## Mg3Mn2O5 [I4/mmm]
PBEsol+DMFT at 600 K results
magnetic ions' share of the states at the poorer edge of the gap by DMFT, taken as 0 if there is no gap or a wide band sets it: 0.00 %

## KIrSe2 [R-3m]
PET-OMat-S+D3(BJ) (machine-learned potential) results
shear modulus (Hill average): 37.15 GPa
Young's modulus (Hill average): 93.11 GPa
elastic constant C11: 150.2 GPa
elastic constant C12: 39.01 GPa
elastic constant C13: 36.90 GPa
elastic constant C33: 73.16 GPa